* orthorhombic tin monoxide (SnO) (space group Cmce): rev-vdW-DF2 volume of the unit cell 290.2 Å³, number of formula units Z 8
* tetragonal Pt4NiCd (space group P4/mmm): DFT (PBEsol) volume of the unit cell 88.73 Å³, number of formula units Z 1, volume per atom 14.79 Å³
* trigonal Mg6S5Se (space group P3m1): PET-MAD-S 1.6 (machine-learned potential) volume of the unit cell 279.5 Å³, number of atoms in the cell 12, volume per atom 23.29 Å³
* hexagonal LiO (space group P63/mmc): DFT-LDA volume of the unit cell (8 atoms) 62.44 Å³
* monoclinic Sr3MoN4 (space group C2/c): DFT (r2SCAN) volume of the unit cell (96 atoms) 1804 Å³
* trigonal YScBN3 (space group P3m1): DFT (PBEsol) volume of the unit cell (Z = 1) 61.08 Å³, volume per atom 10.18 Å³
* rhombohedral Dy4Tl3 (space group R-3): DFT (PBE) volume of the unit cell (hexagonal axes, Z = 6) 1176 Å³
* trigonal Sr3SSe2 (space group P-3m1): r2SCAN+D3(BJ)-ATM volume of the unit cell (Z = 1) 175.9 Å³, volume per atom 29.31 Å³